Simulation summary

According to r²SCAN+SOC, AuAlSeS in #8 has a conventional cell volume of 504.9 Å³ and a number of atoms in the cell of 24.
At the WC level, AgAlGeSe2S2 in C2 shows a unit cell volume (Z = 2) of 323.5 Å³.
At the MACE-MPA-0 (machine-learned potential) level, InGa3As3Bi in #160 shows a volume of the conventional unit cell (hexagonal axes) of 650.8 Å³ and a number of formula units Z of 3.
At the r²SCAN level, Hf4Ni2S in #12 shows a volume of the unit cell (14 atoms) of 246.5 Å³.